crystal  symmetry  method  convex hull distance ΔE_hull [meV atom⁻¹]  crystal binding energy relative to isolated atoms [eV atom⁻¹]  DOS(E_F) [per eV per atom]  γ_bare [mJ/(mol K²)]  crystal density [g/cc]
SSe₅Ti₄  C2/m  r²SCAN  95  4.75  0.40  9.5  5.21
CuSr  Pnma  r²SCAN  40  2.88  0.54  2.52  4.44